Compound & Space group & Method & Plasma energy ħω_p [eV] & rms electron group velocity at E$_{F}$ [×10⁵ m/s] & Figure of merit ρ$_{0λ}$ [×10⁻¹⁶ Ω m²] & Lowest Drude plasma frequency [eV] & max. plasma freq. [eV] & Product of bulk resistivity and mean free path (ρ$_{0λ}$) along the optimal axis [×10⁻¹⁶ Ω m²] \\
\hline
Ba$_{2}$AgGeSi$_{2}$ & Fmmm & r²SCAN & 1.04 & 2.61 & 135 & 0.69 & 1.42 & 82.5 \\
TaCrAl & Amm2 & r²SCAN & 1.51 & 1.50 & 35.2 & 1.39 & 1.58 & 31.9 \\